Simulation summary

Task: estimate the HSE06 with spin-orbit coupling result for the Li-La-Bi compound Li3LaBi2 [P-3m1].
Answer: signed inversion gap at the HSE06 level (positive if normal, negative if inverted) 0.57 eV, energy gap E_g from HSE06 with spin-orbit interaction 0.00 eV and HSE06 topologically non-trivial gap 0.00 eV